Calculated properties

Crystal & Space group & Method & Result \\
\hline
In$_2$ZnSiN$_4$ & #6 & SCAN+rVV10 & volume of the conventional unit cell 103.6 Å³; number of formula units Z 1; volume per atom 12.95 Å³ \\
SbGa$_2$AlN$_4$ & #111 & PET-MAD-S 1.6 (machine-learned potential) & volume of the conventional unit cell (8 atoms) 101.0 Å³ \\
LaZn2Al2 & P4/mmm & DFT-HSE06 & volume of the conventional unit cell 100.4 Å³; number of formula units Z 1 \\
Fe$_2$PdPtNi$_4$ intermetallic & #25 & PET-OMat-S (machine-learned potential) & volume of the conventional unit cell (8 atoms) 98.73 Å³ \\